Simulation summary

According to r2SCAN, Ba2LaTaO6 (Cmc21) has a net spin moment of 0.00 Bohr magnetons per atom.
At the PBE level, AuCs3Te (Cmc21, #36) shows a net spin moment of 0.00 Bohr magnetons per atom.
According to r2SCAN+D4, ScPtBi (F-43m) has a net spin moment of 0.00 Bohr magnetons per atom.
According to HSE06, Fe3MnY4O12 (P21/c, #14) has a net spin moment of 0.00 Bohr magnetons per atom.
According to HSE06, Pr4O4Se3 (Amm2, #38) (remark: 4f moments left out) has a net spin moment of 0.00 Bohr magnetons per atom.
At the r2SCAN+U level, FeCrO4H2 (Cc, #9) shows a net spin moment of 0.00 Bohr magnetons per atom.
At the HSEsol level, ZnKP (P213, #198) shows a net spin moment of 0.00 Bohr magnetons per atom.
According to r2SCAN, Ga3Ho (R-3m, #166) (remark: 4f moments left out) has a net spin moment of 0.00 Bohr magnetons per atom.